| Compound | Symmetry | Theory | Refractive index n_a (E ∥ a) | n_b | Refractive index for light polarized along the c axis |
|---|---|---|---|---|---|
| InS5Sr2Y | Cmc21 | r2SCAN | 2.352 | 2.355 | 2.319 |